DFT results

1. ScZnAsO (#166): GGA-PBEsol unit cell volume (hexagonal axes, 24 atoms) 366.4 Å³, volume per atom 15.27 Å³
2. Zn2InSc3O8 (#166): MACE-MPA-0 (machine-learned potential) unit cell volume (hexagonal axes, 42 atoms) 524.7 Å³, volume per atom 12.49 Å³
3. B1 TaC: r2SCAN meta-GGA unit cell volume (8 atoms) 89.02 Å³
4. HfV3Ga2C2 (P3m1): vdW-DF-cx unit cell volume 101.3 Å³, number of formula units Z 1, volume per atom 12.66 Å³
5. TiO(SO4) (#33): r2SCAN meta-GGA unit cell volume (Z = 4) 373.2 Å³, volume per atom 13.33 Å³
6. NaCl-type LiBr: GGA-PBEsol unit cell volume 158.4 Å³, number of formula units Z 4
7. NaLi3B4C4 (#187): LAK unit cell volume (12 atoms) 99.27 Å³
8. ZrTiTa2Si4 (#25): r2SCAN meta-GGA unit cell volume (8 atoms) 127.9 Å³
9. V3WMo (#12): r2SCAN meta-GGA unit cell volume (20 atoms) 283.4 Å³, volume per atom 14.17 Å³
10. Ta2HfN3 (#174): MACE-MPA-0 (machine-learned potential) unit cell volume (Z = 1) 70.04 Å³, volume per atom 11.67 Å³
11. Cu3PS4 (#31): r2SCAN meta-GGA unit cell volume 274.2 Å³, number of atoms in the cell 16
12. Ag2HgSiSTe3 (#8): PET-OMAD-S (machine-learned potential) unit cell volume (Z = 2) 450.7 Å³, volume per atom 28.17 Å³